compound & space group & theory & bulk modulus [GPa] \\
\hline
LuTaC2 & R-3m & DFT-r2SCAN & 231 \\
Ca2PdAu3Zn4 & P-4m2 & DFT-r2SCAN & 82 \\
β-RbCuC2 & - & PET-MAD-S 1.6+D3(BJ) (machine-learned potential) & 34 \\
orthorhombic CaCrB3O7 & Cmme & r2SCAN+U & 194 \\